Calculated properties

Within r2SCAN + SOC, valence-band holes in Ba2Mg(BO3)2 (R-3m) is found to have a thermopower at 600 K for a doping level of 1e+18 cm⁻³ of 670 μV/K, a thermopower at 600 K for a doping level of 1e+19 cm⁻³ of 472 μV/K, a thermopower at 600 K for a doping level of 1e+20 cm⁻³ of 278 μV/K and a thermopower at 600 K for a doping level of 1e+21 cm⁻³ of 114 μV/K.
Within r2SCAN+U, Ni3Fe2Sb(PO4)6 (R3) is found to have a ρ of 3.79 g/cm^3.
Mn2AuSe4 (C2/m) was studied in DFT (r2SCAN), where its DOS at EF with SOC equals 0.29 per eV per atom.
Within DFT (r2SCAN), Lu2CrTh3O12 (Cmme) is found to have a K0 of 172 GPa.
Within DFT (r2SCAN), Ba3SrCa (Cmcm) is found to have a Sr-site field-gradient asymmetry parameter of 0.58 and a Ca-site field-gradient asymmetry parameter of 0.52.
Within r2SCAN + SOC, ZrPdSn (F-43m) is found to have a valence-band split-off energy of 0.12 eV, an energy separation of the spin-split valence bands of 0.00 meV, a spin splitting of the conduction band of 4 meV and a linear spin-splitting coefficient of the conduction band of 0.20 eV Å.
Within r2SCAN+U, BiMn3O8 (P4332) is found to have a mean atomic volume of 12.7 Å3/atom.
La3Pd (Cmcm) was studied in DFT (r2SCAN), where its bulk resistivity times mean free path along the axis where the product is largest equals 21.3 ×10⁻¹⁶ Ω m² and its transport spin polarisation equals 15 %.